DFT results

When In0.375Ga0.625As/In0.625Ga0.375As0.8125P0.1875 on InP(001) is calculated with HSE06 + SOC, the electron barrier from the first layer into the second is 0.00902 eV, the hole barrier from the first layer into the second is 0.115 eV, the calculated first layer's gap is 0.602 eV and the calculated second layer's gap is 0.725 eV.

We ran HSE06 + SOC on the junction between AlAs$_{1-x}$P$_{x}$ (x = 0.125) and Al$_{0.375}$Ga$_{0.625}$As$_{0.8125}$P$_{0.1875}$ on a (001) GaAs substrate and found that its electron barrier from the first layer into the second is 0.264 eV, its hole barrier from the first layer into the second is -0.354 eV, its calculated first layer's gap is 1.974 eV and its calculated second layer's gap is 1.884 eV.

We ran HSE06 + SOC on the junction between In$_{x}$Ga$_{1-x}$As (x = 0.75) and AlAs$_{1-x}$Sb$_{x}$ (x = 0.4375) on a (001) InP substrate and found that its electron barrier from the first layer into the second is 0.961 eV, its hole barrier from the first layer into the second is 0.144 eV, its calculated first layer's gap is 0.448 eV and its calculated second layer's gap is 1.55 eV.

When the junction between In$_{0.0625}$Al$_{0.125}$Ga$_{0.8125}$N and aluminum nitride on a (0001) AlN substrate is calculated with HSE06 + SOC, the electron barrier from the first layer into the second is 1.52 eV, the calculated first layer's gap is 3.21 eV and the calculated second layer's gap is 5.64 eV.